Calculated properties

PBEsol+DMFT at 600 K with a fixed double counting gives ZrTiCr₂Mn₂ in Imm2, orthorhombic (double counting: fixed, bands: pbesol, kelvin: 600) a magnetic ions' share of the states at the poorer edge of the gap by DMFT, taken as 0 if there is no gap or a wide band sets it of 0.00 % and an electronic heat capacity coefficient by DMFT of 28.2 mJ/(mol K²).